Calculated properties

Q: What does r2SCAN+rVV10 give for Ba4PtI3 (space group P2/c)?
A: The states at the Fermi level is 0.15 per eV per atom.

Task: estimate the DFT (r2SCAN) result for TiTa$_{6}$Nb (space group Amm2).
Answer: states at the Fermi level 1.39 per eV per atom